Computed values

r2SCAN gives Mg2Al (space group P-62m) a 3p orbital population per Al atom (occupied states) of 3.3 and a DOS-weighted average of E − EF over occupied Al 3p states of -2.66 eV.

r2SCAN predicts that orthorhombic SrLaSn2 (space group Pmc2_1, orthorhombic) has a 5d orbital population per La atom (occupied states) of 2.2, a DOS-weighted average of E − EF over occupied La 5d states of -1.68 eV, a 4f orbital population per La atom (occupied states) of 0.1, a DOS-weighted average of E − EF over occupied La 4f states of -1.39 eV, a 5s orbital population per Sn atom (occupied states) of 1.5 and a DOS-weighted average of E − EF over occupied Sn 5s states of -7.37 eV.

r2SCAN predicts that ZrPd7 (space group I4/mmm) has a 4d orbital population per Zr atom (occupied states) of 2.7, a DOS-weighted average of E − EF over occupied Zr 4d states of -3.16 eV, a 4d orbital population per Pd atom (occupied states) of 9.3 and a DOS-weighted average of E − EF over occupied Pd 4d states of -2.64 eV.

r2SCAN gives orthorhombic Ag4In3Sn (space group Pmm2, orthorhombic) a 4d orbital population per Ag atom (occupied states) of 9.8, a DOS-weighted average of E − EF over occupied Ag 4d states of -5.30 eV, a 5s orbital population per In atom (occupied states) of 1.4, a DOS-weighted average of E − EF over occupied In 5s states of -5.11 eV, a 5p orbital population per In atom (occupied states) of 2.1 and a DOS-weighted average of E − EF over occupied In 5p states of -3.35 eV.

r2SCAN gives SrPt2GaGe (space group P4/nmm) a 4s orbital population per Ge atom (occupied states) of 1.5, a DOS-weighted average of E − EF over occupied Ge 4s states of -9.22 eV, a 4p orbital population per Ge atom (occupied states) of 3.0 and a DOS-weighted average of E − EF over occupied Ge 4p states of -3.89 eV.

r2SCAN predicts that orthorhombic Cs2PdAuO4 (space group Amm2, orthorhombic) has a 5p orbital population per Cs atom (occupied states) of 5.9, an occupied Cs 5p band center relative to the valence band maximum of -7.98 eV, a 4d orbital population per Pd atom (occupied states) of 8.3, an occupied Pd 4d band center relative to the valence band maximum of -2.75 eV, a 5d orbital population per Au atom (occupied states) of 8.7 and an occupied Au 5d band center relative to the valence band maximum of -4.69 eV.

r2SCAN predicts that NaLiMnSe2 (space group P3m1) has a 3d orbital population per Mn atom (occupied states) of 5.4, an occupied Mn 3d band center relative to the valence band maximum of -2.50 eV, a 4p orbital population per Se atom (occupied states) of 5.2 and an occupied Se 4p band center relative to the valence band maximum of -1.91 eV.

r2SCAN+rVV10 predicts that hexagonal magnesium telluride (space group P6_3/mmc, hexagonal) has a 5s orbital population per Te atom (occupied states) of 1.9, an occupied Te 5s band center relative to the valence band maximum of -10.62 eV, a 5p orbital population per Te atom (occupied states) of 5.3 and an occupied Te 5p band center relative to the valence band maximum of -2.18 eV.

r2SCAN predicts that Au14InSb (space group Amm2) has a 5s orbital population per Sb atom (occupied states) of 1.8, a DOS-weighted average of E − EF over occupied Sb 5s states of -9.40 eV, a 5p orbital population per Sb atom (occupied states) of 3.4 and a DOS-weighted average of E − EF over occupied Sb 5p states of -4.46 eV.

r2SCAN predicts that orthorhombic ordered W0.75Mo0.25 (space group Immm, orthorhombic) has a 5d orbital population per W atom (occupied states) of 4.9, a DOS-weighted average of E − EF over occupied W 5d states of -3.20 eV, a 4d orbital population per Mo atom (occupied states) of 5.2 and a DOS-weighted average of E − EF over occupied Mo 4d states of -3.15 eV.

r2SCAN predicts that tetragonal Y2MgRu5B2 (space group P4/mbm, tetragonal) has a 4d orbital population per Y atom (occupied states) of 2.1, a DOS-weighted average of E − EF over occupied Y 4d states of -2.39 eV, a 4d orbital population per Ru atom (occupied states) of 7.4, a DOS-weighted average of E − EF over occupied Ru 4d states of -2.01 eV, a 2p orbital population per B atom (occupied states) of 2.4 and a DOS-weighted average of E − EF over occupied B 2p states of -3.62 eV.

r2SCAN predicts that monoclinic AgPd2Te2 (space group C2/m, monoclinic) has a 4d orbital population per Ag atom (occupied states) of 9.8, a DOS-weighted average of E − EF over occupied Ag 4d states of -4.68 eV, a 4d orbital population per Pd atom (occupied states) of 9.3, a DOS-weighted average of E − EF over occupied Pd 4d states of -3.06 eV, a 5s orbital population per Te atom (occupied states) of 1.8 and a DOS-weighted average of E − EF over occupied Te 5s states of -11.82 eV.

r2SCAN gives hexagonal EuCoOSe (space group P6_3mc, hexagonal) a 5d orbital population per Eu atom (occupied states) of 1.2, a DOS-weighted average of E − EF over occupied Eu 5d states of -4.27 eV, a 4f orbital population per Eu atom (occupied states) of 6.7, a DOS-weighted average of E − EF over occupied Eu 4f states of -0.34 eV, a 3d orbital population per Co atom (occupied states) of 7.5 and a DOS-weighted average of E − EF over occupied Co 3d states of -2.89 eV.

r2SCAN+U predicts that BaDy2NiO5 (space group Immm) has a 5p orbital population per Ba atom (occupied states) of 5.9, an occupied Ba 5p band center relative to the valence band maximum of -11.87 eV, a 5d orbital population per Dy atom (occupied states) of 1.3, an occupied Dy 5d band center relative to the valence band maximum of -3.12 eV, a 3d orbital population per Ni atom (occupied states) of 8.2 and an occupied Ni 3d band center relative to the valence band maximum of -2.94 eV.

r2SCAN predicts that orthorhombic LaAg2Zn10 (space group Fmmm, orthorhombic) has a 3d orbital population per Zn atom (occupied states) of 10 and a DOS-weighted average of E − EF over occupied Zn 3d states of -7.49 eV.

r2SCAN+U predicts that cubic Ac2CoMnO6 (space group Fm-3m, cubic) has a 3d orbital population per Co atom (occupied states) of 7.1, an occupied Co 3d band center relative to the valence band maximum of -2.91 eV, a 3d orbital population per Mn atom (occupied states) of 4.8, an occupied Mn 3d band center relative to the valence band maximum of -4.32 eV, a 6d orbital population per Ac atom (occupied states) of 1.0 and an occupied Ac 6d band center relative to the valence band maximum of -3.46 eV.